Calculated properties

Formula; Symmetry; Case; Functional; Remark; Maximum zone-center phonon frequency (no LO-TO splitting) [cm^-1]
Cs2KIrH6; Fm-3m; -; PBEsol; without LO-TO splitting; 1999
K2LiAlH6; Fm-3m, no. 225; at 4.5 GPa; r2SCAN; without LO-TO splitting; 1618
Ag8Sn3; C2/m, no. 12; -; SevenNet-0 (machine-learned potential); without LO-TO splitting; 112
Ti3TaIr2; Cmmm, no. 65; -; PET-OMAD-S (machine-learned potential); without LO-TO splitting; 283
PdAgZnTl; F-43m; -; PET-OMat-S (machine-learned potential); without LO-TO splitting; 119
NiSiGe; Pmn21, no. 31; -; PET-OMat-S (machine-learned potential); without LO-TO splitting; 376
Rb2Hf3OF12; R-3m; -; r2SCAN; without LO-TO splitting; 680
Cr2MoFe; Fm-3m, no. 225; keeping the V2MoFe lattice; MACE-MPA-0 (machine-learned potential); without LO-TO splitting; 213
L12 ZrRh3; -; (111) biaxial strain, ε = +1.2%; PBEsol; without LO-TO splitting; 210
TiMo2TaSi4; Pmm2, no. 25; -; HSE06; without LO-TO splitting; 426
Ba2SrCu3O6; C2/m, no. 12; (100) biaxial strain, ε = +1.6%; PBEsol; without LO-TO splitting; 430
InAlSb2; R3m, no. 160; (0001) biaxial strain, ε = +1%; PET-OMAD-S (machine-learned potential); without LO-TO splitting; 306